Sr2BiInO6 (P21/c); r2SCAN meta-GGA; average Sr Bader charge: 1.63 e; average Bi Bader charge: 2.58 e; average In Bader charge: 1.98 e; average O Bader charge: -1.30 e
Hf4Ni3Al16 (P4/mmm); r2SCAN meta-GGA; average QTAIM atomic volume of Hf: 16.6 Å^3; average QTAIM atomic volume of Ni: 26.4 Å^3; average QTAIM atomic volume of Al: 13.9 Å^3
R-3m RbTbSe2(0001) on P-3m1 ZrS2(0001); r2SCAN+rVV10 with HSE06 band edges (remark: 4f levels left out); valence band lineup (RbTbSe2 measured from ZrS2): 1.42 eV; conduction band lineup (RbTbSe2 measured from ZrS2): 2.29 eV
HfAu6Zn5 (P2/m); r2SCAN meta-GGA; R(450 nm): 69 %; R(550 nm): 67 %; R(633 nm): 69 %; R(650 nm): 70 %
orthorhombic OsB2 (Pmmn), electrons; r2SCAN + SOC (remark: The undoped crystal's own electrons and holes change the coefficient by 10 μV/K or more up to 10²¹ per cm³ at 300 K, up to 10²¹ at 600 K and up to 10²¹ at 900 K, and the second set's often at heavier doping and lower temperature too. Those values hang on the overlap, and on giving electrons and holes the same relaxation time. r2SCAN can close a real gap. HSE06 gives these bands no gap); Seebeck coefficient α for a doping density of 1e+18/cm³ at 300 K: -2 μV K⁻¹; Seebeck coefficient α for a doping density of 1e+19/cm³ at 300 K: -2 μV K⁻¹; Seebeck coefficient α for a doping density of 1e+20/cm³ at 300 K: -2 μV K⁻¹; Seebeck coefficient α for a doping density of 1e+21/cm³ at 300 K: -3 μV K⁻¹
Ca4Ag2AuZn (R-3m); r2SCAN meta-GGA (remark: metallic, and in good metals electrons carry most of the heat); Pugh's ratio B/G: 2.81; longitudinal sound velocity: 3.43 km/s; vt: 1.68 km/s; mean acoustic wave velocity: 1.89 km/s; Debye temperature θD: 194 K; theoretical minimum κL: 0.45 W m⁻¹ K⁻¹
ordered Y3MgAl0.5In1.5 (I4mm), in the unit cell of Y6Zn2AlIn3; PET-MAD-S 1.6 (machine-learned potential); min. optical phonon freq. at Γ (imag. as negative): 62.73 cm^-1
Sr2MgAu4Ge3 (P-4m2); r2SCAN meta-GGA; (ρλ)_max (worst transport axis): 19.4 ×10⁻¹⁶ Ω m²
SrCa2Br6 (C2/m); r2SCAN+rVV10; conduction-band mass along the layers: 0.74 m_0; density-of-states mass of conduction electrons: 1.4 m_0; 300 K effective density of conduction-band states NC: 4.1e+19 cm⁻³; energy difference between the first and second conduction bands: 0.23 eV; mh: 1.2 m_0; in-plane hole effective mass m*h,∥: 2.2 m_0
CaF2 (Fm-3m), La on Ca's site next to a vacancy of Ca; r2SCAN meta-GGA (remark: the host may rearrange around La_Ca–v_Ca(+1); the host may rearrange around v_Ca(0)); association energy for (La_Ca-Vac_Ca)^+1 formed from La_Ca^+1 + Vac_Ca^0 (positive if bound): 0.39 eV
Co6NiRh (P-6m2); r2SCAN meta-GGA; volume scaling exponent of the magnetic moment: 0.71; bulk modulus of elasticity: 219 GPa
Sc3VO7 (C2221); r2SCAN meta-GGA (remark: signs depend on the cell's orientation); second-harmonic generation coefficient d14: 2.44 pm/V
α-Al2O3, C substitutional on Al paired with a Zr substitutional on Al; r2SCAN meta-GGA; association energy for (C_Al-Zr_Al)^+2 formed from C_Al^+1 + Zr_Al^+1 (positive if bound): 0.64 eV
Ag2AsPSe4 (P1); r2SCAN+rVV10; average QTAIM atomic volume of Ag: 23.3 Å^3; average QTAIM atomic volume of As: 23.0 Å^3; average QTAIM atomic volume of P: 21.8 Å^3; average QTAIM atomic volume of Se: 28.3 Å^3
BaV3NS4 (C2/m); r2SCAN meta-GGA; magnetic moment: 0.0 μB/atom
Sc3Te2Se (P-3m1); DFT-LDA; B0: 81 GPa
AgCu8 (P-31m), uniaxial strain ∥ [1-100]: -0.5%; WC (remark: doubtful: the k-mesh, or the interpolation on it, may be too coarse); density of states within about 0.2 eV of the Fermi energy: 0.254 states/eV per atom
ordered CaNi2Sb0.5As1.5 (P-4m2); r2SCAN meta-GGA; Ca-site Vzz: 0.74 ×10²¹ V/m²; EFG asymmetry parameter η at the Ca site: 0.38; magnitude of the Ca quadrupole coupling constant: 0.725 MHz; maximum calcium nuclear quadrupole resonance (NQR) frequency: 0.153 MHz; Sb-site Vzz: -21.6 ×10²¹ V/m²; EFG asymmetry parameter η at the Sb site: 0.00
Rb2CuTaTe4 (001) surface (Fddd); r2SCAN meta-GGA; E_surf: 0.1 J/m^2
TaNb2WMo4 (P2/m); SG4; cell volume per atom: 16 Å3/atom
Ba3Ga3Si (101) surface (Imm2), top layer Ga, then Ba, Ga, Ba and Ga; r2SCAN meta-GGA; vacuum work function: 3.3 eV
NdCrOSe2 (20-1) surface (C2/m), top layer Se, then Nd and, on the other side, top layer Se, then Cr; r2SCAN meta-GGA; mean specific surface energy: 0.72 J/m^2; mean tensile surface stress τ (in-plane average): 0.9 N/m
La3Au2Ge4 (C2/m); r2SCAN meta-GGA (remark: metallic, and in good metals electrons carry most of the heat); Pugh's ratio B/G: 1.85; longitudinal sound velocity: 4.15 km/s; vt: 2.33 km/s; mean acoustic wave velocity: 2.59 km/s; Debye temperature θD: 267 K; theoretical minimum κL: 0.59 W m⁻¹ K⁻¹
ordered Mg0.4Cd0.2Hg0.2Zn0.2S (Cm); PET-OMat-S (machine-learned potential); B0: 55 GPa
NaSn2MoF8 (P-1), 119Sn Mössbauer spectroscopy; r2SCAN meta-GGA; Sn Mössbauer isomer shift with respect to CaSnO3 or SnO2: 3.44 mm/s; quadrupole splitting ΔEQ of Sn: 1.72 mm/s; Sn-site Vzz: -20.8 ×10²¹ V/m²; EFG asymmetry parameter η at the Sn site: 0.03
chalcopyrite In0.5Ga0.5P; DFT (PBEsol); calculated energy gap: 1.1 eV [experiment: In0.5Ga0.5P (alloy, F-43m): band gap 1.85 eV (direct)]
CuInZrSeS2 (Cmcm); r2SCAN + SOC (remark: The undoped crystal's own electrons and holes change the coefficient by 10 μV/K or more up to 10¹⁸ per cm³ at 600 K and up to 10¹⁹ at 900 K, and the second set's often at heavier doping and lower temperature too. Those values hang on the gap, and on giving electrons and holes the same relaxation time. r2SCAN usually makes a gap too narrow); intrinsic conductivity per unit relaxation time (σ/τ) at T = 300 K: 1.3e-05 ×10¹⁸ per Ω m s; intrinsic conductivity per unit relaxation time (σ/τ) at T = 600 K: 0.021 ×10¹⁸ per Ω m s; intrinsic conductivity per unit relaxation time (σ/τ) at T = 900 K: 0.31 ×10¹⁸ per Ω m s
Tb2Al (P63/mmc); DFT (PBEsol); cell volume per atom: 25 Å3/atom
CoIn16Si15O48 (P312), (001) surface; r2SCAN meta-GGA; E_surf: 1.0 J/m^2
ordered Ga0.25Al0.75As0.5Sb0.5 (Cm); DFT (PBEsol); shear sound speed (polycrystalline): 2.786 km/s; elastic-constant Debye temperature TD: 312.2 K
AuTaS2 (P-6m2); r2SCAN meta-GGA; elastic stiffness constant C11: 179 GPa; elastic stiffness constant C12: 48.9 GPa; elastic stiffness constant C13: 84.7 GPa; elastic stiffness constant C33: 395 GPa; elastic stiffness constant C44: 27.0 GPa
CrGe8As7Te20 (Cm); r2SCAN+rVV10 (remark: the magnetic order is undecided); magnetic moment: 0.1 μB/atom